First-principles data

triclinic Ru2HgKO8 in P-1 / HSE06 / sizes of the largest moments within atomic spheres (Ru): 0.55 μB / sizes of the largest moments within atomic spheres (O): 0.22 μB
Ca2Fe2O5 in Pbam / HSE06 / sizes of the largest moments within atomic spheres (Fe): 3.79 μB; vs observed: Ca2Fe2O5 (Pnma): ordered moment 4.5 μB (for Fe, 4.2 K)
orthorhombic CoNi2NaF8 in Cmmm / HSE06 / sizes of the largest moments within atomic spheres (Co): 3.20 μB / sizes of the largest moments within atomic spheres (Ni): 1.74 μB
monoclinic Mn3Cs2Cl8 in C2/m / HSE06 / sizes of the largest moments within atomic spheres (Mn): 4.50 μB
orthorhombic MoGaLi2F8 in Cmmm / HSE06 / sizes of the largest moments within atomic spheres (Mo): 1.69 μB
cubic WRbCs2F6 in Fm-3m / HSE06 / sizes of the largest moments within atomic spheres (W): 1.49 μB
rhombohedral FeMgO3 in R-3 / HSE06 / sizes of the largest moments within atomic spheres (Fe): 3.96 μB / sizes of the largest moments within atomic spheres (O): 0.12 μB
triclinic Fe2RaF7 in P-1 / HSE06 / sizes of the largest moments within atomic spheres (Fe): 4.05 μB / sizes of the largest moments within atomic spheres (F): 0.12 μB
KCuGaF6 in P21/c / HSE06 / sizes of the largest moments within atomic spheres (Cu): 0.82 μB
BaMn2FeSi2O9 in C2 / HSE06 / sizes of the largest moments within atomic spheres (Mn): 4.27 μB / sizes of the largest moments within atomic spheres (Fe): 3.89 μB / sizes of the largest moments within atomic spheres (O): 0.17 μB
monoclinic ReNbNa2O6 in P21/c / HSE06 / sizes of the largest moments within atomic spheres (Re): 0.76 μB
orthorhombic HgCu2O3 in Pmmn / HSE06 / sizes of the largest moments within atomic spheres (Cu): 0.69 μB
orthorhombic Ti2BaF11 in Ima2 / HSE06 / sizes of the largest moments within atomic spheres (F): 0.63 μB
tetragonal FeBaCl4 in I4122 / HSE06 / sizes of the largest moments within atomic spheres (Fe): 3.51 μB
cubic VNaK2Cl6 in Fm-3m / HSE06 / sizes of the largest moments within atomic spheres (V): 1.74 μB
rhombohedral Pd3NiSe6 in R3 / HSE06 / sizes of the largest moments within atomic spheres (Ni): 1.20 μB